DFT results

crystal  symmetry  system  method  remark  highest optical phonon frequency at Γ [cm-1]
titanium tin selenide TiSn₂Se₆  C2/m, no. 12  biaxially strained by -3% in the (001) plane  r2SCAN+rVV10  without LO-TO splitting  278